Simulation summary

Mo2C (space group Pbcn) by MACE-MPA-0 (machine-learned potential) => unit cell volume (12 atoms) 148.7 Å³